Compound & Symmetry & System & Method & Mean atomic volume [Å³/atom] \\
\hline
In$_2$Ir & P$\bar{6}$2m & - & PET-MAD-S 1.6 (machine-learned potential) & 19.3 \\
In$_2$Cu$_3$La & Cmmm & - & r²SCAN & 19.3 \\
Zr$_4$HfCa$_4$Ge$_7$O$_{28}$ & P1 & spin polarization neglected & r²SCAN & 13.6 \\
LaZnAl & Imm2 & - & r²SCAN & 23.0 \\